First-principles data

We ran r²SCAN on Ba2IrO6 (No. 186) and found that its T_ord (mean field) is 188 K, its TCW is 188 K and its spin-wave bandwidth is 148 meV. When IrPt4Rh3 (No. 139) is calculated with r²SCAN, the bulk modulus K is 288 GPa. We ran r²SCAN with HSE06 band edges on a N-on-Al antisite defect in CuAu-ordered AlGaN2 (No. 115) and found that its emission bandwidth at 300 K for hole capture by a center of charge 0 is 0.65 eV. We ran r²SCAN on GeMnPd14 (No. 38) and found that its Mn-3d N(EF) per eV per Mn atom is 0.19, its Pd-4d N(EF) per eV per Pd atom is 1.29, its Ge-4s N(EF) per eV per Ge atom is 0.11 and its Ge-4p N(EF) per eV per Ge atom is 0.27. When a Nd-on-Cu substitution in AsCu3S4 (No. 31) (Wyck. 2a, frac. coords. 0 0.16 0) is calculated with r²SCAN with HSE06 band edges (remark: further charges may be stable; 4f levels left out), the E(0/2+) - E_VBM is 0.43 eV and the E_CBM - E(0/2+) is 0.51 eV. We ran r²SCAN on Ga5O12Sc3 (No. 230) and found that its calculated VBM–CBM gap is 4.23 eV. We ran r²SCAN on the CrCuMnO4 (001) surface (No. 74) (top layer Cu, then 2 O and, on the other side, top layer Mn2O4, then Cu) and found that its surface energy averaged over both terminations is 1.30 J/m2 and its mean tensile surface stress averaged over in-plane directions is -0.7 N/m. We ran r²SCAN+rVV10 on orthorhombic SrSnO3(001) covered by hexagonal YGa2(10-11) and found that its minimum atom–atom distance between film and substrate is 1.90 Å and its interface dipole is -0.337 eV. We ran r²SCAN on NiRuScY (No. 99) and found that its R at λ = 450 nm is 42 %, its R at λ = 550 nm is 45 %, its R at λ = 633 nm is 52 % and its R at λ = 650 nm is 53 %. We ran r²SCAN on BiCa2O6Sb (No. 11) and found that its electron band mass is 0.61 m₀. We ran r²SCAN on Al3La2Pt (No. 166) and found that its La-5d N(EF) per eV per La atom is 0.61, its La-4f N(EF) per eV per La atom is 0.084, its Pt-5d N(EF) per eV per Pt atom is 0.26 and its Al-3p N(EF) per eV per Al atom is 0.24. We ran HSE06 + SOC on the Ga0.5625In0.4375As/In0.4375Al0.5Ga0.0625As interface on Ga0.5625In0.4375As(001) and found that its conduction-band offset (In0.4375Al0.5Ga0.0625As minus Ga0.5625In0.4375As) is 0.480 eV, its valence-band offset (Ga0.5625In0.4375As minus In0.4375Al0.5Ga0.0625As) is 0.272 eV, its calculated band gap Eg of Ga0.5625In0.4375As is 0.710 eV and its calculated band gap Eg of In0.4375Al0.5Ga0.0625As is 1.46 eV. When Gd7LuO12 (No. 24) is calculated with r²SCAN, the total magnetic moment per atom is 0.35 Bohr magnetons per atom. We ran r²SCAN on MgRh2Zn (No. 225) and found that its C_abs/V of a small sphere in water (400–700 nm) is 23 μm²/μm³ and its C_abs/V of a small sphere in water (700–1350 nm) is 5.6 μm²/μm³. We ran r²SCAN on CaCo4Ge4Sn2 (No. 121) and found that its size of the Ge NMR quadrupolar coupling CQ is 79.8 MHz and its maximum germanium nuclear quadrupole resonance (NQR) frequency is 13.3 MHz. When a Zn-on-Ag substitution in AgAlSe4Si (No. 82) (on 1 of 5 sublattice sites) is calculated with GGA-PBEsol, the calculated widest band gap in the vicinity of the Fermi level is 1.704 eV and the calculated gap between the highest occupied and lowest unoccupied levels is 0.000 eV. We ran r²SCAN on AgAl2Au2 (No. 2) and found that its elastic stiffness constant C44 is 49.5 GPa, its elastic stiffness constant C55 is 43.8 GPa, its elastic stiffness constant C66 is 33.8 GPa, its elastic stiffness constant C14 is -6.0 GPa, its elastic stiffness constant C15 is 17.4 GPa and its elastic stiffness constant C16 is 18.3 GPa. We ran r²SCAN+U on CrDyO6Te (No. 163) (at 600 kelvin) and found that its median phonon mean free path for heat conduction is 22 nm, its thermal-conductivity-weighted median phonon group velocity is 2.9 km s⁻¹ and its τ_median of heat-conducting phonons is 7.4 ps. We ran r²SCAN+rVV10 shifted to the HSE06 gap on PbInSe2Br (P21/m) and found that its calculated E_onset − Eg is 0.70 eV, its energy at which direct absorption first reaches 10 per micrometre is 2.92 eV, its absorption coefficient at 589 nm from direct transitions is 0.00 per μm and its ideal solar cell efficiency η (thickness L = 0.5 μm, direct absorption) is 9.4 %. We ran r²SCAN on AlNb3O6 (No. 148) and found that its volume per atom is 12.6 Å³ per atom. When NaAgTcCl6 (P-31c) is calculated with r²SCAN, the volume per atom is 23.9 Å³ per atom. We ran r²SCAN on IrNi3 (No. 194) and found that its Ni-site Vzz is 1.94 ×10²¹ V/m², its size of the Ni NMR quadrupolar coupling CQ is 7.58 MHz and its maximum nickel nuclear quadrupole resonance (NQR) frequency is 3.86 MHz. We ran r²SCAN+rVV10 shifted to the HSE06 gap on F4H3NZr (No. 2) and found that its static refractive index n(0) is 1.58, its high-frequency dielectric constant is 2.51, its 589 nm refractive index is 1.60, its long-wavelength refractive-index anisotropy is 0.049, its optical birefringence at 589 nm is 0.052 and its V-number is 71. When Gd2O4Sn (No. 62) is calculated with r²SCAN+rVV10, the volume per atom is 16.8 Å³ per atom.